crystal & symmetry & functional & volume of the unit cell (10 atoms) [Å³] \\
\hline
Al1 La2 O6 Ru1 & P4/mmm & GGA-PBEsol & 114.2 \\